Q: What does r2SCAN give for CdI2-type palladium ditelluride?
A: The occupied Pd d-band center is -3.82 eV.